Al2Co3W [No. 123], ε_biax = +1.5% in the (001) plane; DFT (r2SCAN); min. optical phonon freq. at Γ (imag. as negative): 124.2 cm⁻¹
CdLuNO [Pmma]; r2SCAN+D4; min. optical phonon freq. at Γ (imag. as negative): 58.64 cm⁻¹
Li2PtO2 [Immm]; DFT (r2SCAN); min. optical phonon freq. at Γ (imag. as negative): 171.7 cm⁻¹; mean κ_lat (T = 300 K): 15.13 W/m·K; κl,avg (300 K, no isotope scattering): 15.26 W/m·K
YSc3Cu4 [P4/mmm]; DFT (PBEsol); min. optical phonon freq. at Γ (imag. as negative): 17.93 cm⁻¹
CdSSe2Zn2 [No. 8]; DFT (r2SCAN); min. optical phonon freq. at Γ (imag. as negative): 52.99 cm⁻¹; mean κ_lat (T = 300 K): 8.123 W/m·K; κl,avg (300 K, no isotope scattering): 8.335 W/m·K
MoRuSi [No. 187]; DFT (PBEsol); min. optical phonon freq. at Γ (imag. as negative): 128.1 cm⁻¹
AuCMnSc2 [No. 123], external pressure of 6 GPa; DFT (PBEsol) (remark: not the ground state); min. optical phonon freq. at Γ (imag. as negative): 103.3 cm⁻¹
ScSnZn2 [No. 123]; SOGGA; min. optical phonon freq. at Γ (imag. as negative): 100.4 cm⁻¹
Au6Nb2Ta [No. 166]; DFT (PBEsol); min. optical phonon freq. at Γ (imag. as negative): 52.97 cm⁻¹
Cd2Pb2S3Se [No. 5], with the lattice vectors of Cd2Hg2SeS3; DFT (r2SCAN); min. optical phonon freq. at Γ (imag. as negative): -52.22 cm⁻¹
ScYTa2O8 [P2]; hybrid DFT (HSE06); min. optical phonon freq. at Γ (imag. as negative): 107.7 cm⁻¹
B4Ga3P7 [No. 119], external pressure of 3 GPa; DFT (r2SCAN); min. optical phonon freq. at Γ (imag. as negative): 85.99 cm⁻¹